Simulation summary

formula  space group  case  theory  remark  E_surf [J m⁻²]
(100)-oriented UCuBi2 surface  P4/nmm  9.0 Å thick  HSE06 hybrid DFT  not the ground state; doubtful: it includes the strain energy of another functional's geometry  0.52
(110)-oriented MnRu2Ga2Ge surface  P4mm  -  r2SCAN meta-GGA  -  1.18
Cr2TiS4  C2/m  (100) surface, ending in Cr over 2 S  r2SCAN meta-GGA  -  0.52
(211)-oriented Li4Co4RuSi surface  P2/m  -  GGA-PBEsol  -  1.02
(10-11)-oriented MgAs2O6 surface  P-31m  -  r2SCAN meta-GGA  -  1.05
Rh4SiAs3  Pm  (001) surface  r2SCAN meta-GGA  -  1.06
MgCd3Te4  P-43m  (110) surface  r2SCAN meta-GGA  -  0.30
TaCu5  P4/mmm  (101) surface, 5.2 Å film  HSE06 hybrid DFT  doubtful: it includes the strain energy of another functional's geometry  1.84
(021)-oriented ScGe2 surface  Cmcm  -  DFT-LDA  -  1.42
Ca2Nb2O7  Fd-3m  (111) surface  r2SCAN meta-GGA  -  1.36
(101)-oriented YCoGa surface  Pnma  Y-terminated, with YGa beneath  r2SCAN meta-GGA  -  1.15
LaSb  P4/mmm  (110) surface, 14.6 Å film  r2SCAN meta-GGA  -  0.71
(331)-oriented CoScTe surface  F-43m  non-spin-polarized  GGA-PBEsol  may be polar  1.48
CrS  P63/mmc  (100) surface  r2SCAN meta-GGA  -  0.63
(010)-oriented Cu2ZnSiTe4 surface  Pc  -  r2SCAN meta-GGA  -  0.25
(100)-oriented Rb6CaF8 surface  Fm-3m  -  r2SCAN meta-GGA  -  0.23
(010)-oriented Y2Ge3 surface  Immm  Ge-terminated, with Y2Ge beneath  r2SCAN meta-GGA  -  0.86
(11-20)-oriented CsInBiH surface  P3m1  4.8 Å thick  PET-MAD-S 1.6 (machine-learned potential)  -  0.36
(110)-oriented MnAgZn surface  P4/nmm  7.9 Å thick  HSE06 hybrid DFT  doubtful: it includes the strain energy of another functional's geometry  1.48
rock-salt CaS  Fm-3m  (210) surface, ending in half a plane of CaS over CaS  r2SCAN meta-GGA  -  0.85
(100)-oriented LaCoSb2 surface  P4/nmm  -  r2SCAN meta-GGA  -  0.91
(100)-oriented Sc2PdGa8 surface  P4/mmm  -  r2SCAN meta-GGA  -  1.02
(10-10)-oriented YZrRe4 surface  P63mc  -  r2SCAN meta-GGA  -  2.48
(010)-oriented perovskite MnTiO3 surface  -  -  r2SCAN+U  -  1.17